DFT results

Crystal  Space group  Theory  Hydrostatic bulk modulus [GPa]
VMoSe₂S₂  P6̄m2  r²SCAN+rVV10  36.4